First-principles data

| Crystal | Symmetry | System | Functional | Result |
|---|---|---|---|---|
| BaNiCu2 | R3m | +1% biaxial strain in the (0001) plane | r²SCAN | cell length a 4.243 Å; cell length c 16.05 Å; density 6.431 g/cc; mean nearest-neighbour (NN) spacing 2.571 Å; shortest bond length from Ba to its first coordination sphere 2.899 Å; maximum first-shell bond length around barium 2.951 Å |
| Nb2Se9 | P-1 | F_Se defect, 2i site at (0.23, 0.43, 0.09) | HSE | (0/1-) defect level above the top of the valence band 0.59 eV; (0/1-) defect level below the bottom of the conduction band 0.89 eV |
| film of BeSiN2(010) on Ge(111) | - | - | r2SCAN+rVV10 with HSE06 band edges | valence band offset E_v(BeSiN2) − E_v(Ge) -2.80 eV; conduction band offset E_c(BeSiN2) − E_c(Ge) 3.03 eV |
| Ga2TlAg3Se6 | I-4 | - | r²SCAN | mean atomic volume 26.3 Å3/atom |